First-principles data

Formula, Case, Method, Remark, 3D migration barrier [eV]
CaF₂ (calcium fluoride), "boron hopping between interstitial positions, fluorite-type, +3 charge state", r2SCAN meta-GGA, "1 of the search's elastic bands or relaxations gave no result, which could hide a lower path; this method missed its lab check", 0.83
ZnSe (zinc selenide), "silver hopping between interstitial positions, zinc-blende, +1 charge state", r2SCAN meta-GGA, this method missed its lab check, 0.32